First-principles data

YPtGeSi in Cmcm by r²SCAN → interband ε2 (0.5 eV) 49, interband ε2 (0.75 eV) 41, interband ε2 (1 eV) 33, interband ε2 (1.25 eV) 22, interband ε2 (1.5 eV) 17, interband ε2 (2 eV) 15